Crystal, Symmetry, Method, Result
AgGa4AlSe8, P-42m, MACE-MPA-0+D3(BJ) (machine-learned potential), cell volume (Z = 1) 339.2 Å³
CoPtZn6, Fmmm, DFT (r2SCAN), cell volume V (32 atoms) 437.4 Å³